1. InGa3P3As (Pm, #6): PET-OMat-S (machine-learned potential) elastic Debye temperature θ_D 348.5 K
2. Ba2LaRuO6 (R-3), -1% uniaxial strain along [11-20]: mTASK (remark: not the ground state) net spin moment 0.30 μB per atom
3. SrHfV2O8 (C2/m, #12), uniaxially strained by -1.5% along [001]: vdW-DF2 cell volume per atom 16.2 A^3/atom
4. BaAg2MgV2O8 (P-3, #147), K_Ba: r²SCAN with HSE06 band edges (remark: further charges may be stable) zero-phonon line energy E_ZPL for capture of an electron by the defect with charge 0 3.53 eV, E_rel (e⁻ capture at q = 0) 1.04 eV, average phonon energy ⟨ħω⟩ for electron trapping at a defect of charge 0 52 meV, configuration-coordinate crossing-point barrier for electron capture by the 0 charge state 1.49 eV, E_em (radiative e⁻ capture, initial charge 0) 2.49 eV, luminescence band width at room temperature for capture of an electron by the defect with charge 0 0.63 eV
5. RhC6N6H3 (P-31m, #162): r2SCAN meta-GGA (remark: doubtful) directional harmonic mean hole mass ⟨1/m_h*⟩⁻¹ 2.841 m_0
6. Pr2Ti2O5S2 (I4/mmm, #139), conduction electrons: r²SCAN + SOC (remark: The undoped crystal's own electrons and holes change the coefficient by 10 μV/K or more up to 10¹⁸ per cm³ at 900 K, and the second set's often at heavier doping and lower temperature too. Those values hang on the gap, and on giving electrons and holes the same relaxation time. r2SCAN usually makes a gap too narrow. In the DFT code and without spin-orbit coupling, HSE06 gives these bands a gap of 2.05 eV) Seebeck coefficient S at T = 600 K and doping concentration 1e+18 cm⁻³ -634 μV K⁻¹, Seebeck coefficient S at T = 600 K and doping concentration 1e+19 cm⁻³ -436 μV K⁻¹, Seebeck coefficient S at T = 600 K and doping concentration 1e+20 cm⁻³ -239 μV K⁻¹, Seebeck coefficient S at T = 600 K and doping concentration 1e+21 cm⁻³ -62 μV K⁻¹
7. tetragonal Sn(110) on β-W(110), coincidence cell 2: r²SCAN+rVV10 ideal work of separation 3.39 J m-2, smallest cross-interface atomic separation 2.70 Å, ΔΦ (film relative to the substrate) 0.423 eV
8. TaMnCo2 (211) (Fm-3m, #225): r2SCAN meta-GGA WF 4.09 eV
9. tetragonal Hf5Te4(110) on orthorhombic Sb2S3(100): r²SCAN+rVV10 smallest cross-interface atomic separation 2.44 Å, interfacial dipole -1.09 eV
10. Ca2Cu2Ge (C2/c, #15): r2SCAN meta-GGA maximum ρλ over the transport axes 77.0 ×10⁻¹⁶ Ω m²
11. Mg6Si2NF (Fm-3m, #225), biaxially strained by -0.8% in the (111) plane: PET-MAD-S 1.6 (machine-learned potential) cell volume per atom 15.1 A^3/atom
12. LaNiZnAl (R3m, #160): DFT (PBEsol) lowest optical-branch frequency at the BZ center (negative for an imaginary mode) 111.3 cm-1, ρ_ab (phonon-limited, 300 K) 48.27 μΩ cm, c-axis electron-phonon resistivity at room temperature 132.5 μΩ cm, e-ph coupling constant 0.878, mean free path of electrons at room temperature 3.568 nm